Computed values

| Compound | Case | Functional | Bilayer binding energy [J m-2] |
|---|---|---|---|
| ordered In<sub>0.5</sub>Ga<sub>0.5</sub>Se | free-standing 2D crystal, parallel-stacked bilayer, Se on top of Ga | DFT-LDA | 0.155 |
| ordered GaTe<sub>0.5</sub>Se<sub>0.5</sub> | free-standing 2D crystal, bilayer, one layer rotated by 180°, Se at the hollow site | r2SCAN+D3(BJ) | 0.248 |